## VNb₃ [Cmcm]
SevenNet-0 (machine-learned potential) results
volume of the conventional unit cell (Z = 4): 276.5 Å³
volume per atom: 17.28 Å³

## B2 RuGa [Pm-3m]
BEEF-vdW results
volume of the unit cell (Z = 1): 28.10 Å³